GeLa₅Te₄ (space group I4/m) / r2SCAN+rVV10 / avg. Bader vol. (La): 24.6 Å^3 / avg. Bader vol. (Ge): 38.9 Å^3 / avg. Bader vol. (Te): 42.5 Å^3
Pr2O2Se (space group P-3m1) / r2SCAN / avg. Bader vol. (Pr): 18.5 Å^3 / avg. Bader vol. (O): 15.6 Å^3 / avg. Bader vol. (Se): 32.5 Å^3
Cl₄Cs₂F₂Pt (space group I4/mmm) / r2SCAN+rVV10 / avg. Bader vol. (Cs): 36.1 Å^3 / avg. Bader vol. (Pt): 13.4 Å^3 / avg. Bader vol. (Cl): 28.8 Å^3 / avg. Bader vol. (F): 17.4 Å^3
Cl₂FrKO₈ (space group R3̄m) / r2SCAN / avg. Bader vol. (Fr): 40.3 Å^3 / avg. Bader vol. (K): 19.6 Å^3 / avg. Bader vol. (Cl): 5.4 Å^3 / avg. Bader vol. (O): 17.2 Å^3
barium strontium zinc oxide (BaSr₂ZnO₄) (space group Cmcm) / r2SCAN / avg. Bader vol. (Ba): 24.6 Å^3 / avg. Bader vol. (Sr): 16.5 Å^3 / avg. Bader vol. (Zn): 10.8 Å^3 / avg. Bader vol. (O): 16.3 Å^3
KAgTeCl6 (space group P312) / r2SCAN+rVV10 / avg. Bader vol. (K): 21.8 Å^3 / avg. Bader vol. (Ag): 19.6 Å^3 / avg. Bader vol. (Te): 17.3 Å^3 / avg. Bader vol. (Cl): 33.5 Å^3
beta-MoSi2 (space group P6222) / r2SCAN / avg. Bader vol. (Mo): 14.2 Å^3 / avg. Bader vol. (Si): 12.8 Å^3
calcium yttrium gold telluride (CaYAuTe₃) (space group P2₁/m) / r2SCAN+rVV10 / avg. Bader vol. (Ca): 15.0 Å^3 / avg. Bader vol. (Y): 15.9 Å^3 / avg. Bader vol. (Au): 24.2 Å^3 / avg. Bader vol. (Te): 40.2 Å^3
cesium thallium mercury bromide (Cs₃Tl₃HgBr₈) (space group R3̄m) / r2SCAN+rVV10 / avg. Bader vol. (Cs): 39.2 Å^3 / avg. Bader vol. (Tl): 34.1 Å^3 / avg. Bader vol. (Hg): 21.7 Å^3 / avg. Bader vol. (Br): 40.7 Å^3
Nb6RhIr (space group Pm-3) / r2SCAN / avg. Bader vol. (Nb): 15.2 Å^3 / avg. Bader vol. (Rh): 21.4 Å^3 / avg. Bader vol. (Ir): 23.9 Å^3
calcium zinc titanium oxide (CaZn₂Ti₂O₇) (space group Imm2) / r2SCAN / avg. Bader vol. (Ca): 12.1 Å^3 / avg. Bader vol. (Zn): 9.9 Å^3 / avg. Bader vol. (Ti): 7.3 Å^3 / avg. Bader vol. (O): 13.5 Å^3
zinc indium telluride (space group I4̄2m) / r2SCAN+rVV10 / avg. Bader vol. (Zn): 17.4 Å^3 / avg. Bader vol. (In): 24.4 Å^3 / avg. Bader vol. (Te): 42.2 Å^3
RhZnAl₃ intermetallic (space group P2₁/c) / r2SCAN / avg. Bader vol. (Rh): 28.5 Å^3 / avg. Bader vol. (Zn): 17.2 Å^3 / avg. Bader vol. (Al): 9.7 Å^3
BaCa3Pt (space group Pm-3m) / r2SCAN / avg. Bader vol. (Ba): 45.7 Å^3 / avg. Bader vol. (Ca): 22.8 Å^3 / avg. Bader vol. (Pt): 76.3 Å^3
Hf₆Co₅Rh intermetallic (space group C2/m) / r2SCAN / avg. Bader vol. (Hf): 13.9 Å^3 / avg. Bader vol. (Co): 17.6 Å^3 / avg. Bader vol. (Rh): 20.5 Å^3
BN₂Ti₄ (space group Cmcm) / r2SCAN / avg. Bader vol. (Ti): 9.5 Å^3 / avg. Bader vol. (B): 16.0 Å^3 / avg. Bader vol. (N): 11.3 Å^3
Zr₃Al₅ intermetallic (space group I4/mmm) / r2SCAN / avg. Bader vol. (Zr): 17.1 Å^3 / avg. Bader vol. (Al): 18.9 Å^3
strontium actinium technetium nitride (SrAcTcN₄) (space group P2₁/m) / r2SCAN / avg. Bader vol. (Sr): 19.0 Å^3 / avg. Bader vol. (Ac): 22.4 Å^3 / avg. Bader vol. (Tc): 11.6 Å^3 / avg. Bader vol. (N): 18.4 Å^3
Pd₂AlSn₄ intermetallic (space group R3̄m) / r2SCAN / avg. Bader vol. (Pd): 21.9 Å^3 / avg. Bader vol. (Al): 11.8 Å^3 / avg. Bader vol. (Sn): 24.6 Å^3
Ge₂NSr₆ (space group P2₁/c) / r2SCAN / avg. Bader vol. (Sr): 24.0 Å^3 / avg. Bader vol. (Ge): 57.5 Å^3 / avg. Bader vol. (N): 21.1 Å^3
titanium niobium gallium antimonide (Ti₇Nb₃Ga₃Sb₃) (space group P6̄2m) / r2SCAN / avg. Bader vol. (Ti): 12.2 Å^3 / avg. Bader vol. (Nb): 19.0 Å^3 / avg. Bader vol. (Ga): 20.1 Å^3 / avg. Bader vol. (Sb): 26.4 Å^3
CrRh6In5 (space group Cmmm) / r2SCAN / avg. Bader vol. (Cr): 11.2 Å^3 / avg. Bader vol. (Rh): 18.0 Å^3 / avg. Bader vol. (In): 14.7 Å^3
strontium calcium phosphide (SrCa₄P₈) (space group C2/m) / r2SCAN / avg. Bader vol. (Sr): 18.6 Å^3 / avg. Bader vol. (Ca): 14.2 Å^3 / avg. Bader vol. (P): 28.2 Å^3
V6AuAs (space group Pm-3) / r2SCAN / avg. Bader vol. (V): 11.8 Å^3 / avg. Bader vol. (Au): 22.4 Å^3 / avg. Bader vol. (As): 19.9 Å^3
Y4AsTe3 (space group Cmmm) / r2SCAN+rVV10 / avg. Bader vol. (Y): 16.8 Å^3 / avg. Bader vol. (As): 34.6 Å^3 / avg. Bader vol. (Te): 40.5 Å^3
sodium thallium silver chloride (Na₂Tl₃AgCl₆) (space group C2/m) / r2SCAN+rVV10 / avg. Bader vol. (Na): 9.2 Å^3 / avg. Bader vol. (Tl): 30.1 Å^3 / avg. Bader vol. (Ag): 20.0 Å^3 / avg. Bader vol. (Cl): 30.6 Å^3
TiCoCuGa intermetallic (space group F4̄3m) / r2SCAN / avg. Bader vol. (Ti): 9.8 Å^3 / avg. Bader vol. (Co): 14.3 Å^3 / avg. Bader vol. (Cu): 13.6 Å^3 / avg. Bader vol. (Ga): 13.9 Å^3
Mg₃Pd₂Al₇ intermetallic (space group R3̄m) / r2SCAN / avg. Bader vol. (Mg): 7.0 Å^3 / avg. Bader vol. (Pd): 30.1 Å^3 / avg. Bader vol. (Al): 18.4 Å^3
Mg₃IrIn intermetallic (space group P2₁/m) / r2SCAN / avg. Bader vol. (Mg): 6.5 Å^3 / avg. Bader vol. (Ir): 43.8 Å^3 / avg. Bader vol. (In): 28.6 Å^3
CoSnF₆·6H₂O (space group P1̄) / r2SCAN+U+rVV10 / avg. Bader vol. (Co): 9.2 Å^3 / avg. Bader vol. (Sn): 9.3 Å^3 / avg. Bader vol. (O): 18.4 Å^3 / avg. Bader vol. (H): 1.8 Å^3 / avg. Bader vol. (F): 16.8 Å^3
LaMgAuZn₂ intermetallic (space group Imm2) / r2SCAN / avg. Bader vol. (La): 23.4 Å^3 / avg. Bader vol. (Mg): 7.1 Å^3 / avg. Bader vol. (Au): 31.1 Å^3 / avg. Bader vol. (Zn): 22.6 Å^3
SrAu₂Sn intermetallic (space group Pnma) / r2SCAN / avg. Bader vol. (Sr): 19.4 Å^3 / avg. Bader vol. (Au): 28.4 Å^3 / avg. Bader vol. (Sn): 23.9 Å^3